First-principles data

GeCl (R-3m) by HSE06 -> volume of the unit cell (hexagonal axes) 371.9 Å³, number of atoms in the cell 12
IrTi4Al5 (P4/mmm) by r²SCAN+SOC -> cell volume 156.6 Å³, number of formula units Z 1, volume per atom 15.66 Å³
rutile tin dioxide by r²SCAN+D3(BJ) -> conventional cell volume 72.03 Å³, number of formula units Z 2
NaHgCrCl<sub>6</sub> (P-31c) by r²SCAN+U+rVV10 -> cell volume 428.0 Å³, number of atoms in the cell 18
EuPdIn (Pnma) by PBE+U -> unit cell volume (Z = 4) 299.3 Å³, volume per atom 24.94 Å³
CuAgAl2Se2Te2 (P1) by r²SCAN+SOC -> unit cell volume (Z = 1) 207.3 Å³
2H-tin disulfide (P-3m1) by PET-MAD-S 1.6+D3(BJ) (machine-learned potential) -> unit cell volume 68.67 Å³, number of atoms in the cell 3, volume per atom 22.89 Å³
Se<sub>7</sub>S (Cm) by rev-vdW-DF2 -> conventional cell volume (Z = 2) 379.4 Å³
AlSe<sub>2</sub> (C2/m) by r²SCAN+D3(BJ) -> unit cell volume (Z = 4) 267.0 Å³
AcPdIn (P-62m) by PBEsol -> volume of the unit cell 224.2 Å³, number of atoms in the cell 9, volume per atom 24.91 Å³
Ga2Al6P6BiSb (Cm) by r2SCAN -> unit cell volume 726.4 Å³, number of atoms in the cell 32
NaV<sub>3</sub>NbO<sub>9</sub> (Pmn2<sub>1</sub>) by PBE+U -> conventional cell volume 367.9 Å³, number of formula units Z 2
LiTi<sub>2</sub>N<sub>3</sub> (Fddd) by r2SCAN -> volume of the conventional unit cell (Z = 16) 894.7 Å³
Sr6IrO (P-31m) by r2SCAN -> unit cell volume (Z = 1) 322.1 Å³
Ti<sub>2</sub>TlInSn<sub>2</sub> (Pm) by r2SCAN -> cell volume V (Z = 1) 127.2 Å³
LaCu2F6 (C2/m) by r2SCAN -> unit cell volume (Z = 2) 265.8 Å³